Calculations on IrAg<sub>2</sub>Sr<sub>2</sub>O<sub>6</sub> (C2/m) with r2SCAN meta-GGA yield a magnitude of the Ir spin magnetic moment with spin-orbit coupling of 1.01 μB. With r2SCAN meta-GGA, we obtain for PtSc<sub>2</sub>Ge<sub>2</sub> (P4/mbm) an average interband ε₂ between 800 and 2500 nm of 22. Calculations on CeIrH3 (Cmcm) with r2SCAN meta-GGA yield an optical dielectric constant (real part, 633 nm) of 8.0 and a dielectric loss factor ε″ at 633 nm wavelength of 9.6. With r²SCAN with HSE06 band edges, we obtain for interstitial La in LaTa3O9 (Pnma) (in the growth that favours it most) a formation energy ΔE<sub>f</sub> with the Fermi level at the center of the bandgap of -1.75 eV. With r2SCAN meta-GGA, we obtain for AgCu<sub>3</sub>La<sub>2</sub>Ge<sub>4</sub> (P-4m2) a 450 nm reflectance of 51 %, a 550 nm reflectance of 51 %, a 633 nm reflectance of 52 % and a 650 nm reflectance of 51 %. Calculations on hafnium(II) oxide (HfO) (P-62m) (compare: mixture) with DFT-LDA yield a volume in the local-density approximation of 11.92 Å3/atom and a LDA-calculated formation enthalpy ΔH<sub>f</sub> at 0 K of -2.943 eV per atom. With r2SCAN meta-GGA, we obtain for VTiSi<sub>2</sub> (Pmc2<sub>1</sub>) a formation energy of -0.59 eV per atom. Calculations on AgSbTe<sub>3</sub> (R3m) with isotropic Eliashberg theory in PBEsol yield a T<sub>c</sub> (isotropic Migdal–Eliashberg) of 3.2 K. Calculations on Zn<sub>2</sub>Sc<sub>2</sub>O<sub>5</sub> (P-3m1) with DFT (PBEsol) yield an electron effective mass m* of 0.48 m_0. With r²SCAN+rVV10, we obtain for amorphous Si-Ge-Ca-O (cation ratio Si:Ge:Ca = 82:10:8) (remark: a learned potential made the glass; the cells have voids; this method failed its lab check; its conductivities tend to be low) a thermal conductivity at 100 K from Allen-Feldman theory of 0.448 W m⁻¹ K⁻¹, a thermal conductivity at 150 K from Allen-Feldman theory of 0.610 W m⁻¹ K⁻¹, a thermal conductivity at 200 K from Allen-Feldman theory of 0.720 W m⁻¹ K⁻¹, a thermal conductivity at 250 K from Allen-Feldman theory of 0.798 W m⁻¹ K⁻¹, a thermal conductivity at 400 K from Allen-Feldman theory of 0.936 W m⁻¹ K⁻¹ and a thermal conductivity at 500 K from Allen-Feldman theory of 0.986 W m⁻¹ K⁻¹. With DFT (PBEsol), we obtain for SnMgS<sub>2</sub> (Pmmm) a density of states N(E) averaged over approximately E<sub>F</sub> ± 0.4 eV of 0.070 states/eV per atom. Calculations on the (001) surface of Y3BiO3 (C2/m) (ending in Y over O, from the bulk band edges) with HSE06 hybrid DFT yield a surface electron affinity (EA) of 1.44 eV.